At the DFT-r2SCAN level, O14 P4 Pb1 Pd1 Si1 (space group P21/m, #11) shows an electron effective mass me* at 4° from a of 5.9 m₀ and an effective electron mass in the b direction of 29 m₀. According to RPBE, the (201) surface of Ac4GeTe3 (space group Cmmm) has a DFT (RPBE) adsorption energy for H* of 0.09 eV, a DFT (RPBE) adsorption energy for S* of -1.77 eV and a hydrogen adsorption energy minus sulfur adsorption energy calculated with the RPBE functional of 1.85 eV. According to r2SCAN+rVV10, Y8AsP3Te3 (space group R-3m) has a principal component of the electric field gradient at the tellurium site of -4.21 ×10²¹ V/m² and a quadrupole asymmetry parameter for tellurium of 0.12. According to rVV10, an atomically thin sheet of Br1 Rh1 Te1 (space group C2/m, #12) (layer number N = 1) has a cleavage energy Ecl of 0.41 J/m^2. At the DFT-PBEsol level, VMn3Se6 (space group R-3) shows a net spin moment of 0.91 μ_B/atom. At the SCAN+rVV10 level, O3-LCO (+3.6% [1-100] uniaxial strain, lateral dimensions fixed) shows a calculated VBM–CBM gap of 2.16 eV. According to r2SCAN+SOC, hole transport in 1T-tin(IV) selenide (remark: The undoped crystal's own electrons and holes change the coefficient by 10 μV/K or more up to 10¹⁸ per cm³ at 600 K and up to 10¹⁹ at 900 K, and the second set's often at heavier doping and lower temperature too. Those values, of which some even have their sign reversed, hang on the gap, and on giving electrons and holes the same relaxation time. r2SCAN usually makes a gap too narrow. HSE06 gives these bands a gap of 1.21 eV) has a S (300 K, doping 1e+18 cm⁻³) of 641 uV/K, a S (300 K, doping 1e+19 cm⁻³) of 443 uV/K, a S (300 K, doping 1e+20 cm⁻³) of 251 uV/K and a S (300 K, doping 1e+21 cm⁻³) of 88 uV/K. According to DFT-r2SCAN, Ba2 Mo1 O6 Zn1 (space group Fm-3m, #225) has a B0 of 141 GPa.